According to WC, Sc3SeS2 (Cmcm) (remark: doubtful: it includes the strain energy of another functional's geometry) has an energy of mixing from ScS and ScSe in the P63/mmc structure of 10.45 meV/atom.